First-principles data

- NiPSe (space group P21/c): r2SCAN volume of the conventional unit cell (12 atoms) 191.3 Å³
- BaLiZnAl (space group R3m): GAM unit-cell volume (hexagonal axes) 313.1 Å³, number of formula units Z 3
- Be2O(CN2) (space group P-4m2): r2SCAN unit cell volume 50.10 Å³, number of formula units Z 1
- RbFeVSe3 (space group P2_1/m): r2SCAN conventional cell volume (12 atoms) 297.8 Å³
- Pb4PtO6 (space group R-3c): PBEsol cell volume (hexagonal axes) 1072 Å³, number of atoms in the cell 66, volume per atom 16.24 Å³
- 39R-SiC: PBEsol volume of the conventional unit cell (hexagonal axes, Z = 39) 807.4 Å³
- KRbAl2Si2 (space group P4mm): PBEsol unit cell volume 152.8 Å³, number of formula units Z 1
- Pd5AuSb (space group P4/mmm): r2SCAN conventional cell volume 119.2 Å³, number of atoms in the cell 7
- ZrRuOsSn (space group F-43m): r2SCAN+rVV10 unit cell volume (Z = 4) 266.6 Å³
- Pt2Si (space group P6_3/mmc): PET-OMat-S (machine-learned potential) unit cell volume 91.00 Å³, number of formula units Z 2
- LiRhO2 (space group R-3m): WC unit cell volume (hexagonal axes, Z = 3) 141.5 Å³, volume per atom 11.79 Å³
- YAgGa (space group P-6m2): r2SCAN volume of the unit cell (Z = 2) 126.4 Å³, volume per atom 21.07 Å³